First-principles data

DFT-r2SCAN predicts that Mn2B3 (space group #63) has a magnetic moment of 0.00 μB per formula unit. DFT (LDA) predicts that Mg3Cu2 (space group C2/m) has a magnetic moment of 0.00 μB per formula unit. DFT-r2SCAN gives Sr7CuIr16O48 (space group #5) a magnetic moment of 1.00 μB per formula unit. PW91 predicts that PtNi (space group #166) has a magnetic moment of 0.99 μB per formula unit. DFT-r2SCAN predicts that Dy2SeS (space group #160) (remark: 4f moments left out) has a magnetic moment of 0.00 μB per formula unit. DFT-r2SCAN gives La4NiSn (space group #11) a magnetic moment of 0.00 μB per formula unit. BEEF-vdW gives U2TaC3 (space group #166) a magnetic moment of 0.00 μB per formula unit. DFT-r2SCAN gives cubic LaCoO3 (space group #221) a magnetic moment of 2.0 μB per formula unit. DFT-HSE06 predicts that xenotime-type GdAsO4 (remark: other calculations of this phase find no net moment) has a magnetic moment of 7.00 μB per formula unit. r2SCAN+D4 predicts that (C6H8O4)(Br2) (space group #2) has a magnetic moment of 0.00 μB per formula unit. DFT-r2SCAN predicts that Ba3Sr2Sc4WO13 (space group #123) has a magnetic moment of 0.00 μB per formula unit. DFT-r2SCAN gives TaIr4Ge (space group #8) a magnetic moment of 0.00 μB per formula unit. r2SCAN+rVV10 predicts that TaPdPt2 (space group #59) has a magnetic moment of 0.00 μB per formula unit. DFT-r2SCAN predicts that Ir2Co4Pt (space group #44) (remark: another spin order may be lower) has a magnetic moment of 9.30 μB per formula unit. DFT-PBEsol gives Zr2Mn6B (space group #225) (remark: another spin order may be lower) a magnetic moment of 10.89 μB per formula unit. r2SCAN+rVV10 predicts that Li4ZnSb2 (space group #160) has a magnetic moment of 0.00 μB per formula unit.